Simulation summary

r2SCAN predicts that a (10-17) slab of rhombohedral Sc5N4 (R-3m) has a surface energy σ of 1.51 J/m^2.
PBEsol predicts that a (105) slab of tetragonal V5B2As (I4/mcm) has a surface energy σ of 3.09 J/m^2.
r2SCAN+rVV10 predicts that a (001) slab of tetragonal YLiAsH (P4/nmm) has a surface energy σ of 1.11 J/m^2.
r2SCAN predicts that a (104) slab of tetragonal Pt4YCa3 (I4/mmm) has a surface energy σ of 1.03 J/m^2.